{"formula": "CuAg3Se2", "sg": "No. 155", "case": "(11-20)-plane biaxial strain: -1%", "xc": "LDA", "theoretical band gap [eV]": 0.00}